Calculated properties

According to DFT (r2SCAN), AuSn$_{2}$S (R$\bar{3}$m) has a reflectance at 450 nm of 69 %, a reflectance at 550 nm of 64 %, a reflectance at 633 nm of 65 % and a reflectance at 650 nm of 65 %.
According to DFT (r2SCAN), Nb$_{6}$VRu$_{5}$ (Cmmm) has a reflectance at 450 nm of 59 %, a reflectance at 550 nm of 61 %, a reflectance at 633 nm of 61 % and a reflectance at 650 nm of 61 %.
At the DFT (r2SCAN) level, PtCu$_{5}$Zn$_{6}$ (Cmmm) shows a reflectance at 450 nm of 46 %, a reflectance at 550 nm of 73 %, a reflectance at 633 nm of 89 % and a reflectance at 650 nm of 90 %.
According to DFT (r2SCAN), Ni$_{2}$ZnAs (P2$_{1}$/c) has a reflectance at 450 nm of 48 %, a reflectance at 550 nm of 50 %, a reflectance at 633 nm of 54 % and a reflectance at 650 nm of 54 %.
According to DFT (r2SCAN), TaRu$_{3}$ (Pm$\bar{3}$m) has a reflectance at 450 nm of 66 %, a reflectance at 550 nm of 50 %, a reflectance at 633 nm of 61 % and a reflectance at 650 nm of 62 %.
At the DFT (r2SCAN) level, Sc$_{3}$Ru$_{2}$Sn (P4/mmm) shows a reflectance at 450 nm of 47 %, a reflectance at 550 nm of 49 %, a reflectance at 633 nm of 55 % and a reflectance at 650 nm of 56 %.
At the DFT (r2SCAN) level, Y$_{3}$Ag$_{2}$Al$_{3}$ (Cmcm) shows a reflectance at 450 nm of 39 %, a reflectance at 550 nm of 52 %, a reflectance at 633 nm of 55 % and a reflectance at 650 nm of 55 %.
At the DFT (r2SCAN) level, BaAg$_{6}$Zn$_{2}$ (P4/mmm) shows a reflectance at 450 nm of 78 %, a reflectance at 550 nm of 81 %, a reflectance at 633 nm of 82 % and a reflectance at 650 nm of 82 %.
At the DFT (r2SCAN) level, Pt6Cu2B (Fm-3m) shows a reflectance at 450 nm of 57 %, a reflectance at 550 nm of 62 %, a reflectance at 633 nm of 70 % and a reflectance at 650 nm of 69 %.
According to DFT (r2SCAN), Y$_{2}$NiAl$_{3}$ (P6$_{3}$/mmc) has a reflectance at 450 nm of 53 %, a reflectance at 550 nm of 52 %, a reflectance at 633 nm of 52 % and a reflectance at 650 nm of 52 %.
At the DFT (r2SCAN) level, Ba$_{3}$Au$_{2}$In$_{7}$ (R$\bar{3}$m) shows a reflectance at 450 nm of 59 %, a reflectance at 550 nm of 61 %, a reflectance at 633 nm of 65 % and a reflectance at 650 nm of 65 %.
According to DFT (r2SCAN), Cu$_{5}$In (P$\bar{6}$2m) has a reflectance at 450 nm of 54 %, a reflectance at 550 nm of 75 %, a reflectance at 633 nm of 87 % and a reflectance at 650 nm of 88 %.